Calculated properties

Q: What does r2SCAN+rVV10 give for Rb2Ca2BiAs (P4mm)?
A: The heat of formation is -0.95 eV per atom.

Task: estimate the r2SCAN result for Cu2Ni3Pt3Rh2Ta2 (R3m, no. 160) (2/2 superlattice).
Answer: heat of formation -0.15 eV per atom

Q: What does r2SCAN give for Ca2Pt4Si3Zn (P-4m2, no. 115)?
A: The heat of formation is -0.98 eV per atom.

Task: estimate the MACE-MPA-0 (machine-learned potential) result for CuNi5Sb2 (R3m, no. 160) (R3m-type order, 75% pairs of dissimilar atoms).
Answer: heat of formation -0.05 eV per atom

Q: What does r2SCAN+rVV10 give for AuSbTe (C2/c)?
A: The heat of formation is -0.12 eV per atom.

Q: What does r2SCAN give for As2FeRhSr (I-4m2, no. 119)?
A: The heat of formation is -0.73 eV per atom.

Q: What does rSCAN give for Al2InSrZn (Imm2, no. 44)?
A: The heat of formation is -0.33 eV per atom.

Task: estimate the PET-MAD-S 1.6 (machine-learned potential) result for PdIn2 (I4/mcm).
Answer: heat of formation -0.42 eV per atom

Task: estimate the r2SCAN result for FeCoNi6 (P4/mmm).
Answer: heat of formation -0.05 eV per atom

Q: What does HSE06 give for Al2Au3CuGa2Te8 (P2, no. 3)?
A: The heat of formation is -0.38 eV per atom.

Q: What does PBEsol give for BaSrBiTaO6 (Cm)?
A: The heat of formation is -2.61 eV per atom.

Q: What does r2SCAN+rVV10 give for Eu4OSb2 (I4/mmm, no. 139)?
A: The heat of formation is -1.84 eV per atom.

Q: What does r2SCAN+rVV10 give for BaAl2Te4 (Cccm)?
A: The heat of formation is -1.06 eV per atom.

Task: estimate the BEEF-vdW result for S4Se2V2W (P3m1, no. 156).
Answer: heat of formation -0.76 eV per atom

Q: What does RPA@PBEsol give for CuNiRh (P3m1, no. 156) (remark: doubtful: it includes the strain energy of another functional's geometry)?
A: The heat of formation is 0.03 eV per atom.

Task: estimate the PBEsol result for KCu4Te2S (P4/mmm).
Answer: heat of formation -0.26 eV per atom

Q: What does r2SCAN give for BiCa5Ge2 (I4/mcm, no. 140)?
A: The heat of formation is -0.86 eV per atom.

Q: What does SevenNet-0 (machine-learned potential) give for Ti3Ni3GeSi2 (Imm2)?
A: The heat of formation is -0.70 eV per atom.

Task: estimate the r2SCAN+U+rVV10 result for MnI3 (C2/m).
Answer: heat of formation -0.53 eV per atom

Q: What does r2SCAN give for AlZn5 (Amm2, no. 38)?
A: The heat of formation is 0.04 eV per atom.

Task: estimate the r2SCAN result for Au2La2Y3 (C2/m, no. 12).
Answer: heat of formation -0.56 eV per atom

Task: estimate the r2SCAN result for Hf2GeN4 (Pbam).
Answer: heat of formation -1.15 eV per atom

Task: estimate the TM result for NbO8Si2Y (I-4m2, no. 119).
Answer: heat of formation -3.02 eV per atom

Task: estimate the LDA result for Ge3P4 (P-43m).
Answer: heat of formation 0.02 eV per atom